First-principles data

* IrSnSb (P2/m): DFT-r2SCAN net magnetic moment 0.00 μB/formula unit